First-principles data

Within r²SCAN, orthorhombic NpTiS3 (Pnma) is found to have a density of states at the Fermi energy including spin-orbit interaction of 0.27 per eV per atom.

tetragonal Ca2CoAuN (P4/mmm) was studied in r²SCAN, where its density of states at the Fermi energy including spin-orbit interaction equals 0.42 per eV per atom.

Within r²SCAN, monoclinic Mg2Ag5Au5 (C2/m) is found to have a density of states at the Fermi energy including spin-orbit interaction of 0.25 per eV per atom.

tetragonal La2Pd2Bi (P4/mbm) was studied in r2SCAN+rVV10, where its density of states at the Fermi energy including spin-orbit interaction equals 0.71 per eV per atom.

Within r²SCAN, trigonal Hf2Ni4ZnAl (P-3m1) is found to have a density of states at the Fermi energy including spin-orbit interaction of 0.65 per eV per atom and an E_coh (SOC) of 4.96 eV/atom.

Within r2SCAN+rVV10, rhombohedral Rb3CrNp3Se8 (R-3m) is found to have a density of states at the Fermi energy including spin-orbit interaction of 0.60 per eV per atom.

rhombohedral NaYbS2 (R-3m) was studied in r²SCAN, where its density of states at the Fermi energy including spin-orbit interaction equals 0.53 per eV per atom.

Within r²SCAN, hexagonal Zr6ZnTe2 (P-62m) is found to have a density of states at the Fermi energy including spin-orbit interaction of 0.41 per eV per atom.

Within r²SCAN, MgZr6Sb2 (P-62m) is found to have a density of states at the Fermi energy including spin-orbit interaction of 0.63 per eV per atom.

Within r2SCAN+U+rVV10, monoclinic K3Cu2PuCl9 (C2/m) is found to have a density of states at the Fermi energy including spin-orbit interaction of 0.37 per eV per atom.

monoclinic Ca2Zn2Bi3 (C2/m) was studied in r2SCAN+rVV10, where its density of states at the Fermi energy including spin-orbit interaction equals 0.06 per eV per atom.

tetragonal TaNi3Pt4 (I4/mmm) was studied in r²SCAN, where its density of states at the Fermi energy including spin-orbit interaction equals 0.69 per eV per atom and its E_coh (SOC) equals 5.62 eV/atom.

Within r²SCAN, hexagonal MgHf4InN2 (P-6m2) is found to have a density of states at the Fermi energy including spin-orbit interaction of 0.41 per eV per atom.

orthorhombic Sr3Ag2Sn3 (Cmcm) was studied in r²SCAN, where its density of states at the Fermi energy including spin-orbit interaction equals 0.44 per eV per atom.

hexagonal TlTaS2 (P6_3/mmc) was studied in r2SCAN+rVV10, where its density of states at the Fermi energy including spin-orbit interaction equals 0.41 per eV per atom.

tetragonal Cu2AuGaSe4 (I-42m) was studied in r²SCAN, where its density of states at the Fermi energy including spin-orbit interaction equals 0.71 per eV per atom.

orthorhombic CaSn2Te4 (Cmcm) was studied in r2SCAN+rVV10, where its density of states at the Fermi energy including spin-orbit interaction equals 0.06 per eV per atom.

monoclinic Ti4SnBi (C2/m) was studied in r²SCAN, where its density of states at the Fermi energy including spin-orbit interaction equals 0.58 per eV per atom.

monoclinic Mg2Pd8Bi (C2/m) was studied in r²SCAN, where its density of states at the Fermi energy including spin-orbit interaction equals 0.36 per eV per atom.

rhombohedral GaHf4Se8 (R-3m) was studied in r2SCAN+rVV10, where its density of states at the Fermi energy including spin-orbit interaction equals 0.31 per eV per atom.

Within r²SCAN, Nb4SnB3 (P63/mmc) is found to have a density of states at the Fermi energy including spin-orbit interaction of 0.23 per eV per atom.

Within r²SCAN, Y2PdAu3Ga4 (P-4m2) is found to have a density of states at the Fermi energy including spin-orbit interaction of 0.45 per eV per atom.

monoclinic CaBi2RuO8 (P2/m) was studied in r²SCAN, where its density of states at the Fermi energy including spin-orbit interaction equals 0.02 per eV per atom.

Within r²SCAN, orthorhombic Y4InSnN (Cmcm) is found to have a density of states at the Fermi energy including spin-orbit interaction of 0.10 per eV per atom.